First-principles data

r²SCAN run on CaAg11V12F72 (space group C2/m, no. 12) finished: cell volume (Z = 2) = 2834 Å³
GGA-PBEsol run on RbKAl2F8 (space group Cmmm, no. 65) finished: conventional cell volume = 322.7 Å³, number of formula units Z = 2
MACE-MPA-0 (machine-learned potential) run on Ga2AlP2Sb (space group Imm2) finished: unit cell volume = 281.7 Å³, number of atoms in the cell = 12, volume per atom = 23.47 Å³
GGA-PBEsol run on Cu3AsS4 (space group I-42m, no. 121) finished: unit cell volume = 284.4 Å³, number of formula units Z = 2